Y2SrS4 in Pnma, No. 62 / r2SCAN meta-GGA / electron effective mass: 0.58 m_e
NiZnN in P4/mmm, No. 123 / vdW-DF2 / volume: 12.3 Å³/atom
cobalt sulfarsenide in Pmn21, No. 31 / r2SCAN meta-GGA / mean phonon frequency (Co): 264 cm-1 / mean phonon frequency (As): 214 cm-1 / mean phonon frequency (S): 322 cm-1
Mo3InSe3 in P63/m, No. 176, mobile holes (h⁺) / r2SCAN + SOC (remark: The undoped crystal's own electrons and holes change the coefficient by 10 μV/K or more up to 10²⁰ per cm³ at 300 K, up to 10²⁰ at 600 K and up to 10²⁰ at 900 K, and the second set's often at heavier doping and lower temperature too. Those values, of which some even have their sign reversed, hang on the overlap, and on giving electrons and holes the same relaxation time. r2SCAN can close a real gap. HSE06 gives these bands no gap) / Seebeck coefficient at 900 K (doping 1e+18 per cm³): -3 μV/K / Seebeck coefficient at 900 K (doping 1e+19 per cm³): -3 μV/K / Seebeck coefficient at 900 K (doping 1e+20 per cm³): -5 μV/K / Seebeck coefficient at 900 K (doping 1e+21 per cm³): -18 μV/K
Ni(IO3)2 in P3 / r2SCAN meta-GGA / density: 5.32 g/cm³ / energy above competing phases: 22 meV/atom / cohesive energy: 3.19 eV/atom [measured: Ni(IO3)2 (phase not stated): density = 5.07 g/cm³ (298 K)]
CuMgP4O12 in C2/c / r2SCAN meta-GGA / mean on site force constant (Cu): 195 N/m / mean on site force constant (Mg): 158 N/m / mean on site force constant (P): 1037 N/m / mean on site force constant (O): 400 N/m
PtCu3 in Pmm2, -3% uniaxial strain along [010] / HSE06 hybrid DFT / density of states within about 0.2 eV of the Fermi level: 0.210 states/eV per atom / mean Fermi velocity: 10.17 10⁵ m/s
SrBaGeO4 in P21/m, No. 11 / r2SCAN meta-GGA / shear modulus: 20.8 GPa / Young's modulus: 55.8 GPa / Poisson ratio: 0.34 / density: 5.05 g/cm³ / hydrostatic bulk modulus: 53.6 GPa / universal anisotropy index: 3.6
Hg3Cs2Se4 in Ibam, No. 72 / r2SCAN+rVV10 / rms displacement along one axis at 0 K (Cs): 0.052 Å / rms displacement along one axis at 0 K (Hg): 0.046 Å / rms displacement along one axis at 0 K (Se): 0.051 Å
antiperovskite SnSr3O, +2.4% biaxial strain in the (001) plane / r2SCAN+SOC / volume: 28.2 Å³/atom
U3Ni3Sb4 in I-43d / r2SCAN meta-GGA / site moments (Ni): -0.22 μB / site moments (Sb): -0.05 μB
lanthanum gallium garnet in C2, No. 5 / HSE06 hybrid DFT / volume: 14.1 Å³/atom
Ca2PtCu3Ga4 in P-4m2 / r2SCAN meta-GGA / states at the Fermi level per eV per atom of its element (Ca 3d): 0.40 / states at the Fermi level per eV per atom of its element (Pt 5d): 0.35 / states at the Fermi level per eV per atom of its element (Cu 3d): 0.11 / states at the Fermi level per eV per atom of its element (Ga 4s): 0.040 / states at the Fermi level per eV per atom of its element (Ga 4p): 0.53
Li5YO4 in P2/m / r2SCAN shifted to the HSE06 gap / refractive index at long wavelengths: 1.74 / electronic permittivity: 3.01 / refractive index at 589 nm: 1.76 / birefringence at long wavelengths: 0.021 / birefringence at 589 nm: 0.022 / Abbe number: 49
TiNb5NiPt in Pmm2, -0.75% biaxial strain in the (100) plane / HISS+SOC / calculated band gap: 0.00 eV
Sr2Cu2ZrSe5 in C2/m, (10-1) surface, ending in Cu over Se, from the bulk band edges / r2SCAN meta-GGA / surface electron affinity: 4.65 eV
Sn2Co3La in P63/mmc, No. 194 / r2SCAN meta-GGA / width of hyperbolic range: 0.00 eV / mean interband ε2 from 800 to 2500 nm: 38
Ba5As2OS in Cmc21, No. 36 / r2SCAN + SOC (remark: The undoped crystal's own electrons and holes change the coefficient by 10 μV/K or more up to 10¹⁸ per cm³ at 900 K, and the second set's often at heavier doping and lower temperature too. Those values hang on the gap, and on giving electrons and holes the same relaxation time. r2SCAN usually makes a gap too narrow. HSE06 gives these bands a gap of 1.12 eV) / undoped conductivity over relaxation time (a, 600 K): 0.0028 ×10¹⁸ per Ω m s / undoped conductivity over relaxation time (a, 900 K): 0.064 ×10¹⁸ per Ω m s / undoped conductivity over relaxation time (b, 600 K): 0.00026 ×10¹⁸ per Ω m s / undoped conductivity over relaxation time (b, 900 K): 0.0054 ×10¹⁸ per Ω m s / undoped conductivity over relaxation time (c, 600 K): 0.0014 ×10¹⁸ per Ω m s / undoped conductivity over relaxation time (c, 900 K): 0.037 ×10¹⁸ per Ω m s
pyrochlore Ta2Hg2O7 / r2SCAN meta-GGA / field gradient's asymmetry (Ta): 0.00
HgCaBaCl6 in P-31c, No. 163 / r2SCAN+rVV10 / calculated least direct gap: 3.54 eV / calculated band gap with spin-orbit coupling: 3.51 eV
Rb2Sb4S7 in P-1, No. 2 / r2SCAN+rVV10 / magnetic moment: 0.00 μB/atom
BaNiCo2F8 in P-1 / HSE06 hybrid DFT / calculated least direct gap: 4.89 eV
CsCl-type YAg (100) on a cubic ScPd3 (100) substrate / r2SCAN+rVV10 / work of separation: 3.81 J/m² / shortest distance across: 2.54 Å / contact potential: -1.30 eV
C22H30MnN12O8 in P-1, No. 2 / r2SCAN+rVV10 / mean Bader basin volume (Mn): 10.2 Å³ / mean Bader basin volume (C): 8.8 Å³ / mean Bader basin volume (O): 18.0 Å³ / mean Bader basin volume (N): 12.8 Å³ / mean Bader basin volume (H): 5.1 Å³